First-principles data

Crystal & Space group & System & Theory & Remark & Result \\
\hline
Fr$_2$NiH$_4$ & No. 139 & external pressure of 3 GPa & DFT-HSE06 & - & onset of strong absorption (10 per μm) 4.301 eV; reflectance at 589 nm 9.103 %; refractive index at 589 nm 1.864; extinction coefficient at 589 nm 0.000; refractive index at 193 nm 1.557; extinction coefficient at 193 nm 0.471 \\
Ni2Cu & Immm & - & DFT-r2SCAN & - & unscreened plasma energy of free electrons 6.40 eV; least unscreened plasma energy over polarisations 6.23 eV; lowest plasmon 4.92 eV; width of clear window above plasmon 0.00 eV; plasmonic quality −ε1/ε2 at 633 nm 0.71; sunlight absorbed by an opaque piece 29 % \\
BaCu$_4$As$_3$ & No. 123 & - & DFT-r2SCAN & - & bulk modulus 73 GPa \\
HfTiO$_4$ & No. 18 & negative charge carriers (e⁻) & HSE06 + spin-orbit coupling & - & highest power factor over relaxation time (300 K) 13 ×10¹⁰ W/(m K² s); highest power factor over relaxation time (600 K) 22 ×10¹⁰ W/(m K² s); highest power factor over relaxation time (900 K) 26 ×10¹⁰ W/(m K² s) \\
MnPtZn$_2$ & No. 139 & - & DFT-r2SCAN & - & elastic constant (C11) 200 GPa; elastic constant (C12) 128 GPa; elastic constant (C13) 118 GPa; elastic constant (C33) 182 GPa; elastic constant (C44) 84.1 GPa; elastic constant (C66) 92.6 GPa \\
C$_2$H$_{10}$O$_3$S & No. 14 & - & r²SCAN+rVV10 & - & nearest neighbours (H–O) 0.98 Å; nearest neighbours (C–H) 1.09 Å; nearest neighbours (O–S) 1.53 Å \\
Na$_2$ThP$_2$ & No. 164 & - & DFT-r2SCAN & - & volume 24.6 Å³/atom \\
Ti3TaW4 & Cmm2 & - & MACE-MPA-0 (machine-learned potential) & - & shear modulus (Hill average) 60.59 GPa; Young's modulus (Hill average) 164.0 GPa; Poisson's ratio (Hill average) 0.353; longitudinal speed of sound in a polycrystal 4.468 km/s; transverse speed of sound in a polycrystal 2.127 km/s; elastic Debye temperature 280.2 K \\
tetragonal BiOCl & - & antisite O on the Cl sublattice, in the growth regime where the defect forms most readily & r²SCAN+rVV10 with HSE06 band edges & - & formation energy with Fermi level at valence band top (charge +3) 0.11 eV; formation energy with Fermi level at valence band top (charge +2) 0.32 eV; formation energy with Fermi level at valence band top (charge +1) 0.98 eV; formation energy with Fermi level at valence band top (charge 0) 1.77 eV; formation energy with Fermi level at valence band top (charge -1) 2.84 eV \\
K$_2$Mo$_2$O$_3$(O$_2$)$_4$·4H$_2$O & No. 2 & - & DFT-HSE06 & - & calculated band gap 4.06 eV \\
Ru$_2$Si/3C-SiC (110) Schottky contact & - & - & r²SCAN with HSE06 band edges & this method failed its lab check & electron barrier 0.76 eV; hole barrier 1.46 eV \\
MgCrIr4Ga2 & P4/mmm & - & DFT-r2SCAN & - & largest spin moment within a sphere 2.51 μB \\
ScNiZnAl & F-43m & - & HSE12 & - & bulk modulus 114 GPa \\
CuBr$_2$ & No. 12 & - & r²SCAN+rVV10 & - & nearest neighbours (Cu–Br) 2.42 Å \\
HfNF & No. 59 & - & r²SCAN+rVV10 & - & energy of formation -2.81 eV/atom \\
CsTlGeO2Se & P-1 & - & r²SCAN+rVV10 & - & energy of formation -1.35 eV/atom \\